First-principles data

When ScSr3P3 (Pnma) (at 300 K) is calculated with r2SCAN+rVV10, the median speed of heat-carrying phonons along the lowest-κ direction is 1.5 km/s and the median lifetime of heat-carrying phonons along the direction of lowest thermal conductivity is 12 ps.

When SnMnSe4 (P2/m) (at 600 K) is calculated with r2SCAN+rVV10, the median speed of heat-carrying phonons along the lowest-κ direction is 1.2 km/s and the median lifetime of heat-carrying phonons along the direction of lowest thermal conductivity is 26 ps.

When BeYKF6 (P2_1/m) (at 300 K) is calculated with r²SCAN, the median phonon group velocity (heat-carrying modes) is 2.1 km/s.

We ran r2SCAN+rVV10 on In3AgP2Se2 (P-4m2) (at 300 K) and found that its median speed of heat-carrying phonons along the lowest-κ direction is 1.7 km/s and its median lifetime of heat-carrying phonons along the direction of lowest thermal conductivity is 7.5 ps.